Simulation summary

Al2RhO5 (space group P21/c); DFT-r2SCAN; unit cell volume 586.2 Å³; number of atoms in the cell 64
Cs₂HfF₆ (space group P-3m1, No. 164); DFT-PBE; unit-cell volume 189.5 Å³; number of formula units Z 1
Nb₂Ru₆B (space group Fm-3m, No. 225); PET-OMat-S (machine-learned potential); volume of the unit cell (Z = 4) 502.9 Å³
double perovskite LiBa2ReO6 (space group Fm-3m); DFT-HSE06; unit cell volume 534.9 Å³; number of formula units Z 4; volume per atom 13.37 Å³